Calculated properties

HSE06+SOC gives hole-type charge carriers in monoclinic V2SnCaO8 in C2/m a S (900 K, doping 1e+18 cm⁻³) of 773 μV K⁻¹, a S (900 K, doping 1e+19 cm⁻³) of 574 μV K⁻¹, a S (900 K, doping 1e+20 cm⁻³) of 378 μV K⁻¹ and a S (900 K, doping 1e+21 cm⁻³) of 191 μV K⁻¹. HSE06+SOC predicts that conduction electrons in monoclinic Cu2GeO3 in Cc has a S (900 K, doping 1e+18 cm⁻³) of -562 μV K⁻¹, a S (900 K, doping 1e+19 cm⁻³) of -365 μV K⁻¹ and a S (900 K, doping 1e+20 cm⁻³) of -179 μV K⁻¹. r²SCAN+SOC predicts that electrons in CaAg2SnS4 in I-42m has a S (900 K, doping 1e+18 cm⁻³) of -478 μV K⁻¹, a S (900 K, doping 1e+19 cm⁻³) of -284 μV K⁻¹ and a S (900 K, doping 1e+20 cm⁻³) of -119 μV K⁻¹. HSE06+SOC gives conduction electrons in monoclinic SnHgAg2TeS3 in Cm a S (900 K, doping 1e+18 cm⁻³) of -303 μV K⁻¹, a S (900 K, doping 1e+19 cm⁻³) of -196 μV K⁻¹ and a S (900 K, doping 1e+20 cm⁻³) of -78 μV K⁻¹. HSE06+SOC predicts that hole-type charge carriers in tetragonal CdCu2GeTe4 in I-42m has a S (900 K, doping 1e+18 cm⁻³) of 8 μV K⁻¹, a S (900 K, doping 1e+19 cm⁻³) of 322 μV K⁻¹, a S (900 K, doping 1e+20 cm⁻³) of 203 μV K⁻¹ and a S (900 K, doping 1e+21 cm⁻³) of 82 μV K⁻¹. r²SCAN+SOC gives hole-type charge carriers in tetragonal AlAuMg2Se4 in I-42m a S (900 K, doping 1e+18 cm⁻³) of 833 μV K⁻¹, a S (900 K, doping 1e+19 cm⁻³) of 635 μV K⁻¹, a S (900 K, doping 1e+20 cm⁻³) of 437 μV K⁻¹ and a S (900 K, doping 1e+21 cm⁻³) of 241 μV K⁻¹. r²SCAN+SOC predicts that electrons in SrBi2O4 in R-3m has a S (900 K, doping 1e+18 cm⁻³) of -792 μV K⁻¹, a S (900 K, doping 1e+19 cm⁻³) of -594 μV K⁻¹, a S (900 K, doping 1e+20 cm⁻³) of -395 μV K⁻¹ and a S (900 K, doping 1e+21 cm⁻³) of -195 μV K⁻¹. HSE06+SOC gives holes in ZnSO4·H2O in C2/c a S (900 K, doping 1e+18 cm⁻³) of 812 μV K⁻¹, a S (900 K, doping 1e+19 cm⁻³) of 614 μV K⁻¹, a S (900 K, doping 1e+20 cm⁻³) of 416 μV K⁻¹ and a S (900 K, doping 1e+21 cm⁻³) of 226 μV K⁻¹. r²SCAN+SOC gives hole-type charge carriers in monoclinic Re2Th2Si2C in C2/m (remark: The undoped crystal's own electrons and holes change the coefficient by 10 μV/K or more up to 10²¹ per cm³ at 300 K, up to 10²¹ at 600 K and up to 10²¹ at 900 K, and the second set's often at heavier doping and lower temperature too. Those values, of which some even have their sign reversed, hang on the overlap, and on giving electrons and holes the same relaxation time. r2SCAN can close a real gap. HSE06 gives these bands no gap) a S (900 K, doping 1e+18 cm⁻³) of -7 μV K⁻¹, a S (900 K, doping 1e+19 cm⁻³) of -6 μV K⁻¹, a S (900 K, doping 1e+20 cm⁻³) of -4 μV K⁻¹ and a S (900 K, doping 1e+21 cm⁻³) of 21 μV K⁻¹. HSE06+SOC predicts that hole-type charge carriers in cubic ordered Cd0.75Zn0.25Te in P-43m has a S (900 K, doping 1e+18 cm⁻³) of 620 μV K⁻¹, a S (900 K, doping 1e+19 cm⁻³) of 423 μV K⁻¹, a S (900 K, doping 1e+20 cm⁻³) of 232 μV K⁻¹ and a S (900 K, doping 1e+21 cm⁻³) of 90 μV K⁻¹. r²SCAN+SOC predicts that conduction electrons in orthorhombic PbCaO3 in Pnma has a S (900 K, doping 1e+18 cm⁻³) of -543 μV K⁻¹, a S (900 K, doping 1e+19 cm⁻³) of -350 μV K⁻¹ and a S (900 K, doping 1e+20 cm⁻³) of -168 μV K⁻¹. r²SCAN+SOC gives hole-type charge carriers in orthorhombic ordered In0.2Al0.8Sb in Imm2 a S (900 K, doping 1e+18 cm⁻³) of 578 μV K⁻¹, a S (900 K, doping 1e+19 cm⁻³) of 389 μV K⁻¹, a S (900 K, doping 1e+20 cm⁻³) of 204 μV K⁻¹ and a S (900 K, doping 1e+21 cm⁻³) of 75 μV K⁻¹. HSE06+SOC gives conduction electrons in orthorhombic AgYSrSe3 in Cmcm a S (900 K, doping 1e+18 cm⁻³) of -611 μV K⁻¹, a S (900 K, doping 1e+19 cm⁻³) of -414 μV K⁻¹, a S (900 K, doping 1e+20 cm⁻³) of -224 μV K⁻¹ and a S (900 K, doping 1e+21 cm⁻³) of -79 μV K⁻¹. r²SCAN+SOC gives electrons in InTe2Se in P21/m (remark: The undoped crystal's own electrons and holes change the coefficient by 10 μV/K or more up to 10²¹ per cm³ at 300 K, up to 10²¹ at 600 K and up to 10²¹ at 900 K, and the second set's often at heavier doping and lower temperature too. Those values, of which some even have their sign reversed, hang on the overlap, and on giving electrons and holes the same relaxation time. r2SCAN can close a real gap) a S (900 K, doping 1e+20 cm⁻³) of 0 μV K⁻¹ and a S (900 K, doping 1e+21 cm⁻³) of 3 μV K⁻¹. HSE06+SOC predicts that conduction electrons in monoclinic SnHgS in P2_1/m has a S (900 K, doping 1e+18 cm⁻³) of 32 μV K⁻¹, a S (900 K, doping 1e+19 cm⁻³) of 28 μV K⁻¹, a S (900 K, doping 1e+20 cm⁻³) of -16 μV K⁻¹ and a S (900 K, doping 1e+21 cm⁻³) of -93 μV K⁻¹. HSE06+SOC gives hole-type charge carriers in L12 Al3Y in Pm-3m a S (900 K, doping 1e+18 cm⁻³) of 0 μV K⁻¹, a S (900 K, doping 1e+19 cm⁻³) of 0 μV K⁻¹, a S (900 K, doping 1e+20 cm⁻³) of 0 μV K⁻¹ and a S (900 K, doping 1e+21 cm⁻³) of -1 μV K⁻¹.